formula, space group, theory, phonon contribution to the entropy (T = 50 K) [J/(mol K)], phonon contribution to the entropy (T = 100 K) [J/(mol K)], phonon contribution to the entropy (T = 200 K) [J/(mol K)], phonon contribution to the entropy (T = 298 K) [J/(mol K)], phonon contribution to the entropy (T = 600 K) [J/(mol K)], phonon contribution to the entropy (T = 1000 K) [J/(mol K)], measured
α-vanadium pentoxide (V2O5), Pmmn, r2SCAN+rVV10, 7.7, 30.1, 80.5, 124.6, 223.3, 306.6, standard entropy 131 J/(mol K) (298 K)
ScCo2Sn, Fm-3m, r2SCAN, 6.4, 32.4, 82.8, 118.4, 185.2, 235.6, -
Tb3CuSnS7, P63, r2SCAN, 50, 138, 286, 391, 590, 742, -
L12 YPd3, -, r2SCAN, 17.2, 58.0, 117.2, 154.8, 223.6, 274.4, -
laurionite-type barium hydroxychloride (Ba(OH)Cl), -, r2SCAN, 14.8, 41.6, 83.6, 112.8, 171.2, 216.4, -
NaCl-type cerium nitride (CeN), -, r2SCAN, 3.8, 15.4, 38.6, 56.0, 89.0, 114.0, standard entropy 44.4 J/(mol K) (298 K)
monazite-type strontium selenate (SrSeO4), -, r2SCAN, 13.2, 43.8, 97.2, 138.0, 225.6, 297.6, -
NiCr2Se4, C2/m, r2SCAN, 18.2, 70.0, 162.4, 225.4, 343.7, 431.9, -
Mn3InC, Pm-3m, r2SCAN, 9.5, 39.5, 95.0, 135.5, 216.0, 278.0, -
BaMo2(P2O7)2, C2/c, r2SCAN+U, 32, 101, 242, 363, 643, 884, -
VSn2, Fddd, r2SCAN, 15.6, 44.4, 87.3, 115.2, 166.2, 204.3, -
A15 V3Rh, -, r2SCAN, 3.6, 23.6, 69.2, 103.6, 169.6, 220.0, -
Zr3ZnN, Cmcm, r2SCAN, 9.5, 40.0, 97.0, 139.0, 220.5, 283.0, -
Y2Bi4S9, P-3c1, r2SCAN+rVV10, 84, 212, 414, 550, 802, 993, -
BaSrZn2O2Se2, P3m1, r2SCAN, 33.6, 98.4, 198.4, 268.0, 400.0, 500.8, -
BiScTeO6, P-31c, r2SCAN, 17.1, 51.3, 122.4, 183.6, 318.6, 427.5, -
La3SbO4Cl4, Pmm2, r2SCAN, 31, 108, 246, 347, 542, 692, -
alpha-SrSiO3, C2/c, r2SCAN, 6.5, 25.5, 63.5, 95.0, 165.0, 223.5, standard entropy 96.6 J/(mol K) (298 K)
YCr2Al20, Fd-3m, r2SCAN, 28, 136, 382, 575, 950, 1237, -
Ni2MnAl, Fm-3m, r2SCAN, 4.8, 25.2, 70.4, 104.4, 170.4, 220.4, -
WRu3, P63/mmc, r2SCAN, 8.4, 37.6, 90.8, 127.2, 194.4, 245.2, -
Ca2ZnSnO5, Cmc21, r2SCAN, 10.8, 43.2, 118.8, 183.6, 322.2, 432.9, -
Ca2AgRh3O8, R3m, r2SCAN, 21, 67, 174, 270, 482, 652, -
CoSn-type iron monostannide (FeSn), -, r2SCAN, 7.2, 23.8, 51.0, 69.4, 103.2, 128.4, -